Calculated properties

the tin vanadium oxide SnV<sub>2</sub>O<sub>6</sub> (C2/m) was studied in r²SCAN+U and HSE06, where its band center of the strongest IR absorption equals 603 1/cm, its highest infrared intensity among the vibrational modes equals 4006 km/mol, its combined IR intensity of all vibrational modes equals 15114 km/mol and its highest polar longitudinal optical phonon frequency equals 933 1/cm.
the calcium platinum germanide CaPtGe (Pnma) was studied in r²SCAN, from the optical spectrum, where its free-carrier plasma energy equals 4.08 eV.
Pb2Sn3HgTe6 (Cm) was studied in DFT (PBEsol), where its average volume per atom equals 31 A^3/atom.
Within r²SCAN + spin-orbit coupling, Li6Pd2O7 (P-1) is found to have a hole-band spin splitting of 0.00 meV, a valence-band spin-splitting constant of 0.00 eV Å, a spin-orbit-induced spin splitting in the conduction band of 0.00 meV and a CB spin-splitting coefficient α of 0.00 eV Å.
Tl2CuBr4 (P4/mmm) was studied in r²SCAN+rVV10, where its Cu–Br nearest-neighbor distance equals 2.42 Å and its Tl–Br nearest-neighbor distance equals 3.38 Å.
BaBrTeTl (R-3m) was studied in r²SCAN+rVV10, where its electric field gradient V<sub>zz</sub> at Tl equals 0.73 ×10²¹ V/m², its (V<sub>xx</sub> − V<sub>yy</sub>)/V<sub>zz</sub> at the Tl site equals 0.00, its electric field gradient V<sub>zz</sub> at Ba equals 3.24 ×10²¹ V/m², its (V<sub>xx</sub> − V<sub>yy</sub>)/V<sub>zz</sub> at the Ba site equals 0.00, its magnitude of the Ba quadrupole coupling constant equals 18.5 MHz and its maximum barium nuclear quadrupole resonance (NQR) frequency equals 9.25 MHz.
Within DFT (r2SCAN), LiMgPdSn-type CoCrFeGa is found to have a Cr atomic magnetic moment μ(Cr) of 2.43 μ_B, a Fe atomic magnetic moment μ(Fe) of -1.97 μ_B and a Co atomic magnetic moment μ(Co) of 1.45 μ_B.
Within DFT (r2SCAN), alpha-AlNaO<sub>2</sub> (R-3m) is found to have a vibrational Helmholtz free energy at 50 K of 77 meV/atom, a vibrational Helmholtz free energy at 100 K of 77 meV/atom, a vibrational Helmholtz free energy at 200 K of 72 meV/atom, a vibrational Helmholtz free energy at 298 K of 61 meV/atom, a vibrational Helmholtz free energy at 600 K of -6 meV/atom and a vibrational Helmholtz free energy at 1000 K of -151 meV/atom.
Within DFT (r2SCAN), intermetallic Ti<sub>3</sub>MoZn<sub>2</sub> (Cmmm) is found to have an average volume per atom of 16 A^3/atom.
the cesium rubidium copper phosphide Cs<sub>3</sub>RbCu<sub>2</sub>P<sub>2</sub> (Pm) was studied in hybrid DFT (HSE06) (remark: without LO-TO splitting), where its top zone-centre optical mode equals 326 1/cm.
C<sub>12</sub>H<sub>22</sub>CdCl<sub>2</sub>N<sub>4</sub>S<sub>2</sub> (P-1) was studied in r²SCAN+rVV10 shifted to the HSE06 gap, where its long-wavelength refractive index equals 1.72, its electronic contribution to the dielectric constant equals 2.96, its refractive index at 589 nm equals 1.75, its birefringence in the long-wavelength limit equals 0.249, its Δn at 589 nm equals 0.278 and its Abbe number (ν<sub>d</sub>) equals 34.
Within DFT (r2SCAN), the lutetium bismuth oxide Lu<sub>3</sub>BiO<sub>3</sub> (C2/m) is found to have a Δa/a (%) per 1% ΔV/V of 0.36, a percentage b-axis strain at 1% volumetric strain of 0.19 and a linear strain along c (%) per 1% increase in volume of 0.41.
crystalline MoYN<sub>2</sub> on Al<sub>2</sub>O<sub>3</sub>, interfacial oxygen 4.5 nm⁻² was studied in DFT (r2SCAN) (remark: a learned potential made the glass), where its metal work function after separation from the dielectric equals 4.043 eV.
C<sub>2</sub>MnN<sub>2</sub>S<sub>2</sub> (C2/m) (spin spiral with a rotation angle of 120°) was studied in HSE06+D3(BJ), where its total magnetic moment per atom equals 0.0 μB per atom.
A neutral native As interstitial in gallium aluminum arsenide Ga<sub>4</sub>Al<sub>3</sub>As<sub>7</sub> (P1) (pure-element reservoirs, 42-atom supercell) was studied in rev-vdW-DF2 (remark: doubtful: it includes the strain energy of another functional's geometry), where its defect formation enthalpy ΔH<sub>f</sub> equals 3.7 eV.
intermetallic TiCu<sub>2</sub> (I4/mmm) was studied in DFT (r2SCAN), where its colour parameter L* equals 78, its CIELAB red-green coordinate a* equals -4, its b* (CIELAB color) equals 8 and its CIELAB chroma equals 10.
Within DFT (r2SCAN), intermetallic TiMn<sub>6</sub>Al<sub>5</sub> (Immm) is found to have a mean Bader atomic volume of titanium of 10.8 Å^3, a mean Bader atomic volume of manganese of 16.2 Å^3 and a mean Bader atomic volume of aluminum of 12.6 Å^3.
Within r²SCAN+rVV10, P63/mmc Ru(0001) on I41md NbAs(001), fit 2 is found to have a shortest nearest-neighbor distance across the interface of 2.52 Å.
AgAlSTe (Cc) was studied in r²SCAN and r²SCAN+rVV10, where its largest component of the Pockels tensor equals 4.28 pm/V, its maximum electro-optic figure of merit n³r equals 74.6 pm/V and its highest n³r normalized by the relative permittivity in the field direction equals 8.12 pm/V.
B on Si's site next to La on Hf's site in HfSiO4 (I41/amd) was studied in DFT (r2SCAN), where its association energy for (B<sub>Si</sub>-La<sub>Hf</sub>)<sup>0</sup> from B<sub>Si</sub><sup>+1</sup> + La<sub>Hf</sub><sup>-1</sup> (energy cost of separating the pair) equals 1.16 eV, its association energy for (B<sub>Si</sub>-La<sub>Hf</sub>)<sup>-1</sup> from B<sub>Si</sub><sup>0</sup> + La<sub>Hf</sub><sup>-1</sup> (energy cost of separating the pair) equals 0.51 eV and its association energy for (B<sub>Si</sub>-La<sub>Hf</sub>)<sup>-2</sup> from B<sub>Si</sub><sup>-1</sup> + La<sub>Hf</sub><sup>-1</sup> (energy cost of separating the pair) equals -0.06 eV.
Mg<sub>8</sub>O<sub>32</sub>P<sub>8</sub>PrSr<sub>3</sub> (P3) was studied in PBE0, where its heat of formation equals -2.8 eV per atom.
the Fm-3m HoN(100)/Fd-3m Si(100) heterojunction was studied in r²SCAN+rVV10 with HSE06 band edges (remark: 4f levels left out), where its ΔE<sub>v</sub> (HoN relative to Si) equals -0.638 eV and its ΔE<sub>c</sub> (HoN relative to Si) equals -0.925 eV.
the strontium copper manganese germanide SrCuMnGe<sub>2</sub> (I-4m2) was studied in PBEsol+DMFT, where its maximum long-time d-shell magnetic moment in the paramagnetic phase equals 3.144 μ_B and its highest instantaneous on-site magnetic moment of the d electrons equals 3.372 μ_B.
Within DFT (r2SCAN), the (110) surface of MgScRhO4 (Imma) (ending in half a plane of Mg over 2 O) is found to have a specific surface energy of 1.6 J/m².
Al<sub>4</sub>As<sub>3</sub>Sb (P-43m) was studied in hybrid DFT (HSE06), where its electronic contribution to the dielectric constant equals 8.71, its refractive index n equals 2.95, its birefringence Δn equals 0.000, its reflectance R (hν < E<sub>g</sub>) equals 0.244 and its electronic contribution to the polarizability equals 33.4 Å³ per formula unit.
intermetallic BaAgAuGa<sub>2</sub> (Imm2) was studied in DFT (r2SCAN) (remark: metallic, and in good metals electrons carry most of the heat), where its electron thermal conductivity k<sub>e</sub> at 300 K (WF law) equals 24 W/mK, its ratio of bulk to shear moduli (K/G) equals 2.99, its longitudinal wave speed c<sub>L</sub> equals 3.29 km/s, its shear-wave speed c<sub>s</sub> equals 1.58 km/s, its average sound velocity equals 1.78 km/s, its Debye temperature equals 186 K and its minimum lattice thermal conductivity equals 0.44 W/mK.
Within r²SCAN+U, CsMnGa<sub>2</sub>(PO<sub>4</sub>)<sub>3</sub>·2H<sub>2</sub>O (C2/c) (T/K = 300) is found to have a frequency below which phonons contribute 50% of κ<sub>L</sub> in 100 nm grains of 59 1/cm and a frequency below which phonons contribute 90% of κ<sub>L</sub> in 100 nm grains of 226 1/cm.
Ag<sub>3</sub>F<sub>6</sub>I<sub>2</sub>Tc (P-1) was studied in DFT (r2SCAN), where its DOS at E<sub>F</sub> with SOC equals 0.53 per eV per atom.
Within hybrid DFT (HSE06), SbSeTh (P4/nmm) is found to have a theoretical energy gap including spin-orbit interaction of 0.00 eV.
Within r²SCAN+U, BaNiP₂O₇ (barium nickel pyrophosphate) (P1̄) (absolute temperature 600 K) is found to have a κ<sub>ph</sub> of 1.3 W/mK, a lattice thermal conductivity κ<sub>l</sub> in the absence of isotopic disorder of 1.3 W/mK, a lattice thermal conductivity including grain-boundary scattering (100 nm grains) of 1.2 W/mK, a lattice contribution to the thermal diffusivity of 0.49 mm²/s, a C<sub>V</sub> of 2.77 MJ/(m³ K) and a heat-capacity-weighted anharmonic linewidth (% of frequency) of 4.3.
Within HSE06+BSE, the magnesium vanadium oxide MgV<sub>2</sub>O<sub>6</sub> (C2/m) is found to have a lowest direct exciton binding energy of 1.778 eV, a lowest bright exciton energy of 2.678 eV and a BSE refractive index at 589 nm of 2.147.
Within DFT (r2SCAN), Sr<sub>2</sub>CmNbO<sub>6</sub> (P2<sub>1</sub>/c) is found to have an electric field gradient V<sub>zz</sub> at Sr of -5.02 ×10²¹ V/m², a (V<sub>xx</sub> − V<sub>yy</sub>)/V<sub>zz</sub> at the Sr site of 0.12, a magnitude of the Sr quadrupole coupling constant of 37.0 MHz, a maximum strontium nuclear quadrupole resonance (NQR) frequency of 6.16 MHz, an electric field gradient V<sub>zz</sub> at Nb of 1.73 ×10²¹ V/m² and a (V<sub>xx</sub> − V<sub>yy</sub>)/V<sub>zz</sub> at the Nb site of 0.74.